DFT results

[r²SCAN+rVV10 shifted to the HSE06 gap] LiTlSn2Br6 in R3, rhombohedral: n_∞ = 2.24, ε_inf = 5.00, RI at 589 nm = 2.43, long-wavelength Δn = 0.019, birefringence at a wavelength of 589 nm = 0.046, E_onset (direct absorption, α = 1/μm) = 2.49 eV